Within r²SCAN+rVV10, monoclinic Tl₄(SeO₃)(SeO₄) (Cm, No. 8) is found to have a cell volume V of 506.0 Å³ and a number of atoms in the cell of 26.